Computed values

r2SCAN meta-GGA run on Mo2Ir5Pt (Amm2) finished: density of states at the Fermi level with spin-orbit coupling = 0.71 per eV per atom